Computed values

| formula | space group | system | functional | result |
|---|---|---|---|---|
| InAu2Mg4 | R-3m | - | r²SCAN | plasma frequency ωp 6.52 eV; vF,rms 10.1 ×10⁵ m/s; figure of merit ρ0λ 12.3 ×10⁻¹⁶ Ω m²; minimum plasma energy ħω_p 5.73 eV; ωp,max 6.89 eV; ρλ along the most favorable axis 11.2 ×10⁻¹⁶ Ω m² |
| Fe2TlS2 (011) | Cmcm | S termination above S and Tl2Fe4 | r²SCAN | mean in-plane tensile surface stress 0.3 N/m |